When NaInBiH (P6_3mc) is calculated with LDA, the calculated direct band gap is 0.360 eV. We ran HSE06 on ZnAlBiTe (R3m) and found that its calculated direct band gap is 0.944 eV. We ran HSE12 on the (010) surface of Ba2Y2O5 (C2/m) (8.5 Å film) and found that its calculated direct band gap is 3.710 eV. We ran GW (G0W0 from HSE06) on CdBeSeTe (R3m) and found that its calculated direct band gap is 1.638 eV. We ran optB88-vdW on Cs2LiIrCl6 (Fm-3m) and found that its calculated direct band gap is 1.423 eV. When C7H4BrNO (P21) (at 1 GPa) is calculated with GW (G0W0 from PBEsol), the calculated direct band gap is 4.847 eV. We ran HISS on the (100) surface of Ag2Ga2SSe3 (C2) (16.3 Å film) and found that its calculated direct band gap is 2.513 eV. When InGa6P5As2 (R3m) (uniaxially strained by -2.25% along [11-20], zero transverse strain) is calculated with r2SCAN, the calculated direct band gap is 0.831 eV.